At the r²SCAN level, Sc10C3Sb4 (I4/mmm) shows a total magnetic moment of 0.00 μB per formula unit. According to HSEsol, CsLuSiS4 (P2_12_12_1, no. 19) has a total magnetic moment of 0.00 μB per formula unit. According to HSE06, Mn3O (P6322) (remark: not the ground state) has a total magnetic moment of 10.02 μB per formula unit. According to HSE06+D3, ZrS2 (P-3m1, no. 164) has a total magnetic moment of 0.00 μB per formula unit. At the MS2 level, CrNiAs (Pmm2, no. 25) (remark: another spin order may be lower) shows a total magnetic moment of 2.81 μB per formula unit. According to vdW-DF2, Sn2HfRuO6 (C2/m, no. 12) (remark: another spin order may be lower) has a total magnetic moment of 1.94 μB per formula unit. At the r²SCAN level, Mn4Ni5Be (P4/mmm, no. 123) shows a total magnetic moment of 0.00 μB per formula unit. At the PBEsol+SOC level, SrGdO4 (Cm, no. 8) (remark: doubtful: the cells may be in different spin or electronic states, so their differences needn't come from the stated change; another spin order may be lower) shows a total magnetic moment of 5.96 μB per formula unit.